Simulation summary

self-consistent phonons (a learned potential corrected by r2SCAN, on DFT's structure as the potential relaxed it when warm) run on TlCuSb2Te4 in R3m, temperature: 600 finished: lowest static frequency in the superlattice at 600 K by SCPH in a potential corrected to r2SCAN = 6 cm⁻¹, static frequency of the softest mode that doubles the cell at 600 K by SCPH in a potential corrected to r2SCAN = 6 cm⁻¹, static frequency of the lowest optical mode at Γ at 600 K by SCPH in a potential corrected to r2SCAN = 9 cm⁻¹, static frequency of the lowest optical mode at Γ, if it's polar, at 600 K by SCPH in a potential corrected to r2SCAN = 9 cm⁻¹, anharmonicity σ at 600 K by SCPH in a potential corrected to r2SCAN = 0.51, volume at 600 K by SCPH in a potential corrected to r2SCAN = 32.49 Å³ per atom
self-consistent phonons (a learned potential corrected by r2SCAN, on DFT's structure as the potential relaxed it when warm) run on BaCu2Te2 in Pnma, temperature: 600 finished: lowest static frequency in the superlattice at 600 K by SCPH in a potential corrected to r2SCAN = 21 cm⁻¹, static frequency of the softest mode that doubles the cell at 600 K by SCPH in a potential corrected to r2SCAN = 21 cm⁻¹, static frequency of the lowest optical mode at Γ at 600 K by SCPH in a potential corrected to r2SCAN = 31 cm⁻¹, anharmonicity σ at 600 K by SCPH in a potential corrected to r2SCAN = 0.49, volume at 600 K by SCPH in a potential corrected to r2SCAN = 26.86 Å³ per atom, vibrational free energy at 600 K by SCPH in a potential corrected to r2SCAN = -235.9 meV per atom
self-consistent phonons (a learned potential corrected by r2SCAN+rVV10, on DFT's structure as the potential relaxed it when warm) run on tetragonal Sn4SrTe5 in I4/m, No. 87, temperature: 600 finished: lowest static frequency in the superlattice at 600 K by SCPH in a potential corrected to r2SCAN = 19 cm⁻¹, static frequency of the softest mode that doubles the cell at 600 K by SCPH in a potential corrected to r2SCAN = 26 cm⁻¹, static frequency of the lowest optical mode at Γ at 600 K by SCPH in a potential corrected to r2SCAN = 36 cm⁻¹, static frequency of the lowest optical mode at Γ, if it's polar, at 600 K by SCPH in a potential corrected to r2SCAN = 36 cm⁻¹, anharmonicity σ at 600 K by SCPH in a potential corrected to r2SCAN+rVV10 = 0.48, volume at 600 K by SCPH in a potential corrected to r2SCAN = 34.19 Å³ per atom